DFT results

DFT (r2SCAN) gives Co8Ga3SiTa3Ti (Pm-3m) a density of 10.66 g/cm³, an energy above competing phases of 15 meV/atom, a cohesive energy of 5.41 eV/atom and a states at Fermi level of 0.19 per eV per atom.